## HfZrO4 in P21, Hf_i
r2SCAN with HSE06 band edges results
remark: further charges may be stable
trap level E_t − E_v (+4/+3): 3.46 eV
trap depth E_c − E_t (+4/+3): 2.25 eV
trap level E_t − E_v (+3/+2): 3.82 eV
trap depth E_c − E_t (+3/+2): 1.89 eV
trap level E_t − E_v (+2/+1): 4.14 eV
trap depth E_c − E_t (+2/+1): 1.56 eV

## θ-Al2O3, V_Al–Mg_Al
hybrid DFT (HSE06) results
remark: Mg_Al–v_Al(-3) may not be converged; Mg_Al–v_Al(-4) may not be converged; Mg_Al–v_Al can rearrange into a lower defect
trap level E_t − E_v (-3/-4): 2.77 eV
trap depth E_c − E_t (-3/-4): 3.80 eV

## monoclinic HfO2 in P21/c, Zr on Hf's site next to interstitial H
hybrid DFT (HSE06) results
trap level E_t − E_v (+1/-1): 4.02 eV
trap depth E_c − E_t (+1/-1): 1.67 eV

## Ca3AsCl3 in Pm-3m, As on Cl's site
hybrid DFT (HSE06) results
trap level E_t − E_v (+1/0): 0.56 eV
trap depth E_c − E_t (+1/0): 2.16 eV
trap level E_t − E_v (0/-1): 0.82 eV
trap depth E_c − E_t (0/-1): 1.91 eV
trap level E_t − E_v (-1/-2): 2.12 eV
trap depth E_c − E_t (-1/-2): 0.61 eV

## Sr2Zr7O16 in R-3, Sr_Zr, site 18f at 0.0 0.37 0.89
hybrid DFT (HSE06) results
remark: further charges may be stable
trap level E_t − E_v (0/-1): 0.43 eV
trap depth E_c − E_t (0/-1): 5.24 eV
trap level E_t − E_v (-1/-2): 0.94 eV
trap depth E_c − E_t (-1/-2): 4.73 eV

## ZnZrNb2O8 in P2, V_Nb, site 1d at 0.5 0.89 0.5
r2SCAN with HSE06 band edges results
remark: further charges may be stable
trap level E_t − E_v (+3/+2): 0.89 eV
trap depth E_c − E_t (+3/+2): 3.97 eV
trap level E_t − E_v (+2/+1): 1.06 eV
trap depth E_c − E_t (+2/+1): 3.79 eV
trap level E_t − E_v (+1/0): 1.07 eV
trap depth E_c − E_t (+1/0): 3.79 eV

## CuNbO3 in P21/c, V_Nb
r2SCAN with HSE06 band edges results
trap level E_t − E_v (-4/-5): 1.47 eV
trap depth E_c − E_t (-4/-5): 0.34 eV

## 4H-SiC, Sr_C, site 2a at 0 0 0.19
hybrid DFT (HSE06) results
remark: further charges may be stable
trap level E_t − E_v (+4/+3): 0.57 eV
trap depth E_c − E_t (+4/+3): 2.57 eV
trap level E_t − E_v (+3/+2): 1.55 eV
trap depth E_c − E_t (+3/+2): 1.60 eV
trap level E_t − E_v (+2/+1): 1.97 eV
trap depth E_c − E_t (+2/+1): 1.17 eV

## BaZnSnS4 in Fdd2, K on Ba's site, site 8a at 0 0 0.5
r2SCAN+rVV10 with HSE06 band edges results
remark: further charges may be stable
trap level E_t − E_v (0/-1): 0.60 eV
trap depth E_c − E_t (0/-1): 2.81 eV

## MgCdSi2P4 in I-4, Si_Mg
hybrid DFT (HSE06) results
trap level E_t − E_v (+2/+1): 1.31 eV
trap depth E_c − E_t (+2/+1): 0.81 eV
trap level E_t − E_v (+1/0): 1.62 eV
trap depth E_c − E_t (+1/0): 0.49 eV

## hexagonal CdS, N_S
r2SCAN+rVV10 with HSE06 band edges results
trap level E_t − E_v (0/-1): 0.64 eV
trap depth E_c − E_t (0/-1): 1.59 eV

## Cd2(SO4)(OH)2 in C2/c, O_i
hybrid DFT (HSE06) results
trap level E_t − E_v (+1/0): 1.24 eV
trap depth E_c − E_t (+1/0): 3.34 eV
trap level E_t − E_v (0/-2): 3.38 eV
trap depth E_c − E_t (0/-2): 1.20 eV

## brannerite-type MgV2O6, Mg_V
hybrid DFT (HSE06) results
trap level E_t − E_v (+3/+2): 0.31 eV
trap depth E_c − E_t (+3/+2): 3.85 eV
trap level E_t − E_v (0/-1): 2.64 eV
trap depth E_c − E_t (0/-1): 1.52 eV
trap level E_t − E_v (-1/-2): 2.83 eV
trap depth E_c − E_t (-1/-2): 1.32 eV

## Rb2SrThS4 in P2/m, V_S, site 2m at 0.26 0 0.7
r2SCAN+rVV10 with HSE06 band edges results
remark: further charges may be stable
trap level E_t − E_v (+2/+1): 1.85 eV
trap depth E_c − E_t (+2/+1): 1.35 eV
trap level E_t − E_v (+1/0): 3.11 eV
trap depth E_c − E_t (+1/0): 0.09 eV

## Sr3CaHf4O12 in Pm, V_Ca
DD-RSH-CAM results
trap level E_t − E_v (+2/+1): 1.08 eV
trap depth E_c − E_t (+2/+1): 6.22 eV
trap level E_t − E_v (-1/-2): 2.11 eV
trap depth E_c − E_t (-1/-2): 5.19 eV

## Ca3SbBO3 in P63/mmc, F_O
r2SCAN with HSE06 band edges results
remark: further charges may be stable
trap level E_t − E_v (+1/-1): 2.38 eV
trap depth E_c − E_t (+1/-1): 0.52 eV

## Ag2BiO3 in Pnn2, V_O, site 4c at 0.11 0.71 0.51
r2SCAN with HSE06 band edges results
remark: further charges may be stable
trap level E_t − E_v (0/-2): 1.07 eV
trap depth E_c − E_t (0/-2): 0.51 eV

## monoclinic La2SiO5, C_O, site 4e at 0.29 0.07 0.37
hybrid DFT (HSE06) results
trap level E_t − E_v (+4/+3): 2.66 eV
trap depth E_c − E_t (+4/+3): 3.57 eV
trap level E_t − E_v (+3/+2): 3.06 eV
trap depth E_c − E_t (+3/+2): 3.17 eV
trap level E_t − E_v (-1/-2): 3.75 eV
trap depth E_c − E_t (-1/-2): 2.48 eV

## hexagonal La2O3 in P-3m1, Ag_La
hybrid DFT (HSE06) results
remark: further charges may be stable
trap level E_t − E_v (+2/0): 1.27 eV
trap depth E_c − E_t (+2/0): 4.01 eV
trap level E_t − E_v (0/-2): 1.58 eV
trap depth E_c − E_t (0/-2): 3.69 eV
trap level E_t − E_v (-2/-4): 4.98 eV
trap depth E_c − E_t (-2/-4): 0.30 eV

## Ca2HfZrO6 in P21/c, Al_Hf
hybrid DFT (HSE06) results
trap level E_t − E_v (+2/+1): 0.52 eV
trap depth E_c − E_t (+2/+1): 5.34 eV
trap level E_t − E_v (+1/-1): 1.12 eV
trap depth E_c − E_t (+1/-1): 4.74 eV

## SrLaInO4 in Pca21, Sn_In
hybrid DFT (HSE06) results
trap level E_t − E_v (+1/-1): 3.79 eV
trap depth E_c − E_t (+1/-1): 0.51 eV

## Rb3Pr3P4S16 in P-1, V_S, site 2i at 0.27 0.08 0.7
hybrid DFT (HSE06) results
remark: further charges may be stable; 4f levels left out
trap level E_t − E_v (+2/+1): 0.43 eV
trap depth E_c − E_t (+2/+1): 2.84 eV
trap level E_t − E_v (+1/0): 0.85 eV
trap depth E_c − E_t (+1/0): 2.42 eV

## SrAgAsO4 in Cmcm, Si_As
hybrid DFT (HSE06) results
remark: further charges may be stable
trap level E_t − E_v (0/-1): 0.60 eV
trap depth E_c − E_t (0/-1): 2.52 eV

## AgBiP2S6 in P-1, N on S's site, site 2i at 0.32 0.3 0.03
r2SCAN+rVV10 with HSE06 band edges results
remark: further charges may be stable
trap level E_t − E_v (0/-1): 0.17 eV
trap depth E_c − E_t (0/-1): 1.74 eV